DFT results

Calculations on Zr4NbZn3 [Im-3m] with PBEsol, quasi-harmonic to first order yield an αL (directional mean, 300 K, PBEsol) of 9.7 ×10⁻⁶ K⁻¹, a PBEsol mean coefficient of linear thermal expansion (CLTE) between 300 and 1000 K of 10.2 ×10⁻⁶ K⁻¹, an average Grüneisen parameter at 300 K (PBEsol) of 1.55 and a thermal pressure coefficient αK_T at 300 K (PBEsol) of 3.43 MPa/K.